First-principles data

[optB88-vdW] LaPdZn2 in R3m: volume of the conventional unit cell (hexagonal axes) = 255.9 Å³, number of atoms in the cell = 12